DFT results

With r2SCAN+rVV10, we obtain for La$_{16}$OsPd$_{15}$Sb$_{32}$ (I$\bar{4}$2m) a shear modulus of 31 GPa and a Young's modulus of 82 GPa.
With r2SCAN+rVV10 with HSE06 band edges, we obtain for a N substitutional on Se in In$_{2}$TeSe$_{2}$ (I4$_{1}$md) a zero phonon line (electron capture at charge 0) of 1.34 eV, a relaxation energy (electron capture at charge 0) of 0.57 eV, a mean phonon energy (electron capture at charge 0) of 23 meV, a lower bound on the Huang Rhys factor (electron capture at charge 0) of 25.1, a classical barrier to nonradiative capture (electron capture at charge 0) of 0.26 eV and an emission peak if radiative (electron capture at charge 0) of 0.77 eV.
Calculations on C7H7NO3S (P-1) with DFT-HSE06 yield a theoretical band gap of 2.9 eV.
With DFT-r2SCAN, we obtain for AuSi$_{2}$As$_{4}$ (I$\bar{4}$2m) a field gradient's asymmetry (Si) of 0.00, a field gradient Vzz (As) of 11.8 ×10²¹ V/m², a field gradient's asymmetry (As) of 0.47, a quadrupole coupling size (As) of 89.0 MHz and a highest NQR line (As) of 46.1 MHz.
Calculations on PtCoO$_{2}$(0001) grown on Sc$_{2}$S$_{3}$(001) with r2SCAN+rVV10 (remark: this method failed a lab check: work of separation) yield a work of separation of 2.61 J/m².
Calculations on Y$_{4}$PdAu$_{2}$Zn (R$\bar{3}$m) with HISS yield a theoretical band gap of 0.0 eV.
Calculations on Yb2CoFeO6 (C2/m) with DFT-HSE06 yield a theoretical band gap of 2.8 eV.
With r2SCAN with HSE06 band edges, we obtain for a H-site vacancy in BaGaSnH (P3m1) a transition level above valence band (+1/0) of 0.36 eV, a transition level below conduction band (+1/0) of 0.46 eV, a transition level above valence band (0/-1) of 0.58 eV and a transition level below conduction band (0/-1) of 0.24 eV.